First-principles data

Fm-3m TbTe(100) on I4/mmm Ba2ZrS4(001) by r2SCAN+rVV10 with HSE06 band edges (remark: this method failed a lab check: a barrier's change between two metals on one substrate; 4f levels left out) -> electron barrier -0.88 eV, hole barrier 2.24 eV
Li5SbS (P4/mmm, tetragonal) by r²SCAN -> quadrupole coupling size (S) 1.84 MHz, highest NQR line (S) 0.922 MHz
BaCrO4 (Pnma), on the r2SCAN structure by r2SCAN0 -> theoretical band gap 5.40 eV [experiment: band gap = 2.63 eV]
silver(II) sulphate (P-1, triclinic) by r2SCAN shifted to the HSE06 gap -> theoretical onset above band gap 0.02 eV, onset of direct absorption at 10 per μm 2.05 eV, efficiency of an ideal solar cell 0.5 μm thick by direct absorption 22.1 %
(10-10) Nb4NiS8 surface (P6_3/mmc, hexagonal), outermost layer 2 Nb, subsurface 4 S by r²SCAN -> moment within spheres of topmost atoms (Ni) 1.18 μB
AlGaTe3 (Cc, monoclinic), interstitial hydrogen atom, Δμ at the growth limit of lowest defect ΔHf by r2SCAN+rVV10 with HSE06 band edges -> formation energy with Fermi level at valence band top (charge +1) 0.73 eV, formation energy with Fermi level at valence band top (charge -1) 2.15 eV, formation energy with Fermi level at valence band top (charge -2) 4.30 eV
a-AsTe (atomic ratio As:Te = 54:46) by r2SCAN+D3 (remark: a learned potential made the glass) -> formation energy 0.111 eV/atom
ZnRu5Y6 (Cmmm, orthorhombic) by r²SCAN -> unscreened plasma energy of free electrons 4.13 eV, least unscreened plasma energy over polarisations 3.91 eV, lowest plasmon 11.37 eV, plasmonic quality −ε1/ε2 at 633 nm 0.33, sunlight absorbed by an opaque piece 40 %, daylight through a 10 nm film 36 %
AlIn2P3 (Imm2, orthorhombic) by r²SCAN -> density 4.06 g/cm³, energy above competing phases 6 meV/atom, cohesive energy 3.59 eV/atom
chromium(III) nitride (P6_3mc, hexagonal) by r²SCAN -> lowest optical phonon at the zone centre (negative if imaginary) -120.8 cm⁻¹
PtVSe3Te (Cm, monoclinic), biaxially strained by +2% in the (100) plane by rev-vdW-DF2 -> net magnetic moment 0.16 μB per atom
Cu5SiSb (P4/mmm, tetragonal) by r²SCAN -> resistivity times mean free path along worst axis 19.9 ×10⁻¹⁶ Ω m²
CaMgSi (P21/m) by r2SCAN with spin–orbit coupling -> valence spin splitting 0.00 meV, valence spin splitting coefficient α 0.00 eV Å, conduction spin splitting 0.00 meV, conduction spin splitting coefficient α 0.00 eV Å
TlSbCl4 (P2_1/c, monoclinic) by r2SCAN+rVV10 -> theoretical least direct gap with spin-orbit coupling 3.45 eV
RhTbSr3O6 (R-3c, rhombohedral) by r²SCAN -> highest phonon frequency 595 cm-1, highest longitudinal phonon frequency at gamma 595 cm-1, mean phonon frequency 287 cm-1, Debye temperature of the mean phonon frequency 551 K, widest phonon gap 12 cm-1, zero point energy 53.4 meV/atom
HfAg2Cl6 (P-31m, trigonal), 2D form, 2 monolayers by HSE06+D3 -> cleavage energy 0.15 J/m²